Simulation summary

compound & symmetry & method & result \\
\hline
ZrAgAuZn & F4̄3m & r2SCAN & Fermi-level DOS projected onto Zr 4d orbitals (per eV per Zr atom) 0.86; Fermi-level DOS projected onto Ag 4d orbitals (per eV per Ag atom) 0.067; Fermi-level DOS projected onto Au 5d orbitals (per eV per Au atom) 0.072; Fermi-level DOS projected onto Zn 3d orbitals (per eV per Zn atom) 0.006 \\
LaSc₂Ag & P4mm & r2SCAN & Fermi-level DOS projected onto La 5d orbitals (per eV per La atom) 1.16; Fermi-level DOS projected onto La 4f orbitals (per eV per La atom) 0.11; Fermi-level DOS projected onto Sc 3d orbitals (per eV per Sc atom) 0.55; Fermi-level DOS projected onto Ag 4d orbitals (per eV per Ag atom) 0.048 \\
ZrTi3Mo2 & P4/mmm & r2SCAN & Fermi-level DOS projected onto Zr 4d orbitals (per eV per Zr atom) 1.64; Fermi-level DOS projected onto Ti 3d orbitals (per eV per Ti atom) 1.36; Fermi-level DOS projected onto Mo 4d orbitals (per eV per Mo atom) 1.21 \\
MgNi2Zn2 & P4/mbm & r2SCAN & Fermi-level DOS projected onto Ni 3d orbitals (per eV per Ni atom) 0.38; Fermi-level DOS projected onto Zn 3d orbitals (per eV per Zn atom) 0.008 \\
LaAlSi₂ & P3̄m1 & r2SCAN & Fermi-level DOS projected onto La 5d orbitals (per eV per La atom) 0.36; Fermi-level DOS projected onto La 4f orbitals (per eV per La atom) 0.11; Fermi-level DOS projected onto Al 3p orbitals (per eV per Al atom) 0.12; Fermi-level DOS projected onto Si 3p orbitals (per eV per Si atom) 0.14 \\
CaYMgAl & F-43m & r2SCAN & Fermi-level DOS projected onto Ca 3d orbitals (per eV per Ca atom) 0.48; Fermi-level DOS projected onto Y 4d orbitals (per eV per Y atom) 0.77; Fermi-level DOS projected onto Al 3p orbitals (per eV per Al atom) 0.10 \\
La₆Si₂SbTe₃ & C2/m & r²SCAN+rVV10 & Fermi-level DOS projected onto La 5d orbitals (per eV per La atom) 0.36; Fermi-level DOS projected onto La 4f orbitals (per eV per La atom) 0.040; Fermi-level DOS projected onto Si 3p orbitals (per eV per Si atom) 0.090; Fermi-level DOS projected onto Sb 5s orbitals (per eV per Sb atom) 0.001; Fermi-level DOS projected onto Sb 5p orbitals (per eV per Sb atom) 0.059; Fermi-level DOS projected onto Te 5s orbitals (per eV per Te atom) 0.001 \\
Ba₁₂PtAu₆ & R3̄ & r2SCAN & Fermi-level DOS projected onto Ba 5d orbitals (per eV per Ba atom) 0.90; Fermi-level DOS projected onto Pt 5d orbitals (per eV per Pt atom) 0.042; Fermi-level DOS projected onto Au 5d orbitals (per eV per Au atom) 0.025 \\
CaNi₂O₄ & Cmcm & r²SCAN+U & Fermi-level DOS projected onto Ca 3d orbitals (per eV per Ca atom) 0.024; Fermi-level DOS projected onto Ni 3d orbitals (per eV per Ni atom) 0.17; Fermi-level DOS projected onto O 2p orbitals (per eV per O atom) 0.20 \\
Li₃ScCd₄ & P4/mmm & r2SCAN & Fermi-level DOS projected onto Sc 3d orbitals (per eV per Sc atom) 1.49; Fermi-level DOS projected onto Cd 4d orbitals (per eV per Cd atom) 0.008 \\
Nb₁₂In₃Ga & Pmmm & r2SCAN & Fermi-level DOS projected onto Nb 4d orbitals (per eV per Nb atom) 1.55; Fermi-level DOS projected onto In 5s orbitals (per eV per In atom) 0.036; Fermi-level DOS projected onto In 5p orbitals (per eV per In atom) 0.44; Fermi-level DOS projected onto Ga 4s orbitals (per eV per Ga atom) 0.051; Fermi-level DOS projected onto Ga 4p orbitals (per eV per Ga atom) 0.42 \\
LuPd₅As & P4/mmm & r2SCAN & Fermi-level DOS projected onto Lu 5d orbitals (per eV per Lu atom) 0.089; Fermi-level DOS projected onto Lu 4f orbitals (per eV per Lu atom) 0.001; Fermi-level DOS projected onto Pd 4d orbitals (per eV per Pd atom) 0.16; Fermi-level DOS projected onto As 4s orbitals (per eV per As atom) 0.042; Fermi-level DOS projected onto As 4p orbitals (per eV per As atom) 0.42 \\
ScMgCuGa & F4̄3m & r2SCAN & Fermi-level DOS projected onto Sc 3d orbitals (per eV per Sc atom) 0.61; Fermi-level DOS projected onto Cu 3d orbitals (per eV per Cu atom) 0.069; Fermi-level DOS projected onto Ga 4s orbitals (per eV per Ga atom) 0.014; Fermi-level DOS projected onto Ga 4p orbitals (per eV per Ga atom) 0.29 \\
Ce₄GePo₃ & I4/mmm & r²SCAN+rVV10 & Fermi-level DOS projected onto Ce 5d orbitals (per eV per Ce atom) 0.68; Fermi-level DOS projected onto Ce 4f orbitals (per eV per Ce atom) 0.64; Fermi-level DOS projected onto Ge 4s orbitals (per eV per Ge atom) 0.002; Fermi-level DOS projected onto Ge 4p orbitals (per eV per Ge atom) 0.11; Fermi-level DOS projected onto Po 6p orbitals (per eV per Po atom) 0.038 \\
La₂Pd₄AlSn₃ & P4̄m2 & r2SCAN & Fermi-level DOS projected onto La 5d orbitals (per eV per La atom) 0.93; Fermi-level DOS projected onto La 4f orbitals (per eV per La atom) 0.088; Fermi-level DOS projected onto Pd 4d orbitals (per eV per Pd atom) 0.27; Fermi-level DOS projected onto Al 3p orbitals (per eV per Al atom) 0.55; Fermi-level DOS projected onto Sn 5s orbitals (per eV per Sn atom) 0.033; Fermi-level DOS projected onto Sn 5p orbitals (per eV per Sn atom) 0.54 \\
B2 ErAu & - & r2SCAN & Fermi-level DOS projected onto Er 5d orbitals (per eV per Er atom) 0.56; Fermi-level DOS projected onto Au 5d orbitals (per eV per Au atom) 0.073 \\
Sr₄Mg₆F₁₉ & I23 & r2SCAN & Fermi-level DOS projected onto Sr 4d orbitals (per eV per Sr atom) 0.083; Fermi-level DOS projected onto F 2p orbitals (per eV per F atom) 0.005 \\
Ti8Sn2Te & C2/m & r2SCAN & Fermi-level DOS projected onto Ti 3d orbitals (per eV per Ti atom) 0.66; Fermi-level DOS projected onto Sn 5s orbitals (per eV per Sn atom) 0.008; Fermi-level DOS projected onto Sn 5p orbitals (per eV per Sn atom) 0.055; Fermi-level DOS projected onto Te 5s orbitals (per eV per Te atom) 0.003; Fermi-level DOS projected onto Te 5p orbitals (per eV per Te atom) 0.025 \\
SrPtZn₂ & R3m & r2SCAN & Fermi-level DOS projected onto Sr 4d orbitals (per eV per Sr atom) 0.49; Fermi-level DOS projected onto Pt 5d orbitals (per eV per Pt atom) 0.19; Fermi-level DOS projected onto Zn 3d orbitals (per eV per Zn atom) 0.009 \\
Ca₂LaIrO₆ & P2₁/c & r2SCAN & Fermi-level DOS projected onto Ca 3d orbitals (per eV per Ca atom) 0.007; Fermi-level DOS projected onto La 5d orbitals (per eV per La atom) 0.018; Fermi-level DOS projected onto La 4f orbitals (per eV per La atom) 0.007; Fermi-level DOS projected onto Ir 5d orbitals (per eV per Ir atom) 0.34; Fermi-level DOS projected onto O 2p orbitals (per eV per O atom) 0.037 \\
BaSrAu₂As₂ & P3̄m1 & r²SCAN+rVV10 & Fermi-level DOS projected onto Ba 5d orbitals (per eV per Ba atom) 0.014; Fermi-level DOS projected onto Sr 4d orbitals (per eV per Sr atom) 0.009; Fermi-level DOS projected onto Au 5d orbitals (per eV per Au atom) 0.017; Fermi-level DOS projected onto As 4s orbitals (per eV per As atom) 0.003; Fermi-level DOS projected onto As 4p orbitals (per eV per As atom) 0.053 \\
Sr₅Ag₄In & P4/mmm & r2SCAN & Fermi-level DOS projected onto Sr 4d orbitals (per eV per Sr atom) 0.85; Fermi-level DOS projected onto Ag 4d orbitals (per eV per Ag atom) 0.029; Fermi-level DOS projected onto In 5s orbitals (per eV per In atom) 0.036; Fermi-level DOS projected onto In 5p orbitals (per eV per In atom) 0.72 \\
TaNb₂In & P4/mmm & r2SCAN & Fermi-level DOS projected onto Ta 5d orbitals (per eV per Ta atom) 0.43; Fermi-level DOS projected onto Nb 4d orbitals (per eV per Nb atom) 0.61; Fermi-level DOS projected onto In 5s orbitals (per eV per In atom) 0.015; Fermi-level DOS projected onto In 5p orbitals (per eV per In atom) 0.20 \\
LaSn₃ & P6₃/mmc & r2SCAN & Fermi-level DOS projected onto La 5d orbitals (per eV per La atom) 0.64; Fermi-level DOS projected onto La 4f orbitals (per eV per La atom) 0.18; Fermi-level DOS projected onto Sn 5s orbitals (per eV per Sn atom) 0.059; Fermi-level DOS projected onto Sn 5p orbitals (per eV per Sn atom) 0.36 \\
CaCo₄P₂ & P4₂/mnm & r2SCAN & Fermi-level DOS projected onto Ca 3d orbitals (per eV per Ca atom) 0.16; Fermi-level DOS projected onto Co 3d orbitals (per eV per Co atom) 1.04; Fermi-level DOS projected onto P 3p orbitals (per eV per P atom) 0.22 \\
Sr₃Zn₃Ga₂ & Cmcm & r2SCAN & Fermi-level DOS projected onto Sr 4d orbitals (per eV per Sr atom) 0.61; Fermi-level DOS projected onto Zn 3d orbitals (per eV per Zn atom) 0.009; Fermi-level DOS projected onto Ga 4s orbitals (per eV per Ga atom) 0.022; Fermi-level DOS projected onto Ga 4p orbitals (per eV per Ga atom) 0.61 \\
CrB-type MnB & - & r2SCAN & Fermi-level DOS projected onto Mn 3d orbitals (per eV per Mn atom) 0.52; Fermi-level DOS projected onto B 2p orbitals (per eV per B atom) 0.078 \\
Sc₂Ag₃Zn₄ & P3̄m1 & r2SCAN & Fermi-level DOS projected onto Sc 3d orbitals (per eV per Sc atom) 0.86; Fermi-level DOS projected onto Ag 4d orbitals (per eV per Ag atom) 0.053; Fermi-level DOS projected onto Zn 3d orbitals (per eV per Zn atom) 0.007 \\
Ca₂MgZn₃Al₄ & P4̄m2 & r2SCAN & Fermi-level DOS projected onto Ca 3d orbitals (per eV per Ca atom) 0.34; Fermi-level DOS projected onto Zn 3d orbitals (per eV per Zn atom) 0.012; Fermi-level DOS projected onto Al 3p orbitals (per eV per Al atom) 0.57 \\
CaFe₂O₂(PO₄)₂ & Fddd & r²SCAN+U & Fermi-level DOS projected onto Ca 3d orbitals (per eV per Ca atom) 0.001; Fermi-level DOS projected onto Fe 3d orbitals (per eV per Fe atom) 0.039; Fermi-level DOS projected onto P 3p orbitals (per eV per P atom) 0.00; Fermi-level DOS projected onto O 2p orbitals (per eV per O atom) 0.036 \\
ScTi₃Cu₂ & P4mm & r2SCAN & Fermi-level DOS projected onto Sc 3d orbitals (per eV per Sc atom) 0.94; Fermi-level DOS projected onto Ti 3d orbitals (per eV per Ti atom) 0.79; Fermi-level DOS projected onto Cu 3d orbitals (per eV per Cu atom) 0.092 \\
Nb2VRu3 & Pmma & r2SCAN & Fermi-level DOS projected onto Nb 4d orbitals (per eV per Nb atom) 0.86; Fermi-level DOS projected onto V 3d orbitals (per eV per V atom) 0.77; Fermi-level DOS projected onto Ru 4d orbitals (per eV per Ru atom) 0.41 \\